DFT results

HfSnO4 [I41/a] / GGA-PBEsol / unit-cell volume: 270.1 Å³ / number of formula units Z: 4
diamond cubic Si [Fd-3m] / GFN1-xTB (tight binding) / unit-cell volume: 175.9 Å³ / number of atoms in the cell: 8 / volume per atom: 21.98 Å³
MnFe5CoGe [P2/m] / SevenNet-0 (machine-learned potential) / unit-cell volume (16 atoms): 186.2 Å³ / volume per atom: 11.64 Å³
WMoPt2 [P4/mmm] / r²SCAN / unit-cell volume: 61.14 Å³ / number of formula units Z: 1 / volume per atom: 15.29 Å³
BaMnAsF [P4/nmm] / r2SCAN+rVV10 / unit-cell volume (Z = 2): 171.7 Å³
Zn2P2S6 [C2/m] / rev-vdW-DF2 / unit-cell volume: 397.6 Å³ / number of atoms in the cell: 20
NaLaHf2O6 [Imm2] / GGA-PBEsol / unit-cell volume (20 atoms): 260.8 Å³
T-La2CuO4 [I4/mmm] / SevenNet-0 (machine-learned potential) / unit-cell volume (Z = 2): 191.7 Å³
MgTe [Cmc21] / r²SCAN / unit-cell volume (Z = 4): 269.9 Å³ / volume per atom: 33.73 Å³
WTa7 [P2/m] / EAM (force field) / unit-cell volume: 141.4 Å³ / number of atoms in the cell: 8
YMnPaO6 [P312] / r2SCAN+U / unit-cell volume (Z = 1): 115.1 Å³
Sr3Fe2O4I2 [I4/mmm] / r²SCAN / unit-cell volume (Z = 2): 442.7 Å³ / volume per atom: 20.12 Å³
Cs2POF5 [I4mm] / SevenNet-l3i5 (machine-learned potential) / unit-cell volume (Z = 2): 369.9 Å³
CdHgZnTe3 [Cm] / GGA-PBEsol / unit-cell volume: 384.2 Å³ / number of atoms in the cell: 12 / volume per atom: 32.01 Å³
Y3NbRu4 [P4/mmm] / LAK / unit-cell volume (Z = 1): 156.7 Å³
ScGaSe2Te [R3m] / r2SCAN+rVV10 / unit-cell volume (hexagonal axes, 15 atoms): 375.9 Å³ / volume per atom: 25.06 Å³
Li2SrPbAs2 [P-3m1] / SevenNet-l3i5 (machine-learned potential) / unit-cell volume: 137.5 Å³ / number of atoms in the cell: 6
LaAu2Cd2 [I4/mmm] / AM05 / unit-cell volume (Z = 2): 224.8 Å³
Ba3B2P4 [P212121] / GGA-PBEsol / unit-cell volume (Z = 4): 1017 Å³
GaAlNSb [P-4m2] / GGA-PBEsol / unit-cell volume: 146.0 Å³ / number of atoms in the cell: 8
NiAl2 [Fm-3m] / BEEF-vdW / unit-cell volume: 184.6 Å³ / number of atoms in the cell: 12
TiTaVC2 [R3m] / r²SCAN / unit-cell volume (hexagonal axes, 15 atoms): 173.6 Å³ / volume per atom: 11.58 Å³
LiEuF3 [P63/m] / r²SCAN / unit-cell volume (10 atoms): 113.2 Å³ / volume per atom: 11.32 Å³
Sr2NF [I41/amd] / r²SCAN / unit-cell volume: 302.9 Å³ / number of formula units Z: 4 / volume per atom: 18.93 Å³
CsBr2F [P4/nmm] / r2SCAN+rVV10 / unit-cell volume (8 atoms): 257.3 Å³
Fr2KLaBr6 [Fm-3m] / r2SCAN+rVV10 / unit-cell volume (Z = 4): 1700 Å³ / volume per atom: 42.49 Å³
Nb2Te [P4/nmm] / rVV10 / unit-cell volume (Z = 2): 134.5 Å³ / volume per atom: 22.42 Å³
Ta3NbCr3 [P-6m2] / HISS / unit-cell volume: 106.1 Å³ / number of formula units Z: 1 / volume per atom: 15.15 Å³
CaIn2TeS3 [C2] / GGA-PBEsol / unit-cell volume (Z = 2): 371.0 Å³
VMnFeSi [F-43m] / r²SCAN / unit-cell volume: 173.8 Å³ / number of atoms in the cell: 16
Ti2CN [P3m1] / r2SCAN+SOC / unit-cell volume (Z = 3): 117.6 Å³
Ba2SrV2O8 [R-3m] / GGA-PBE / unit-cell volume (hexagonal axes): 617.8 Å³ / number of atoms in the cell: 39 / volume per atom: 15.84 Å³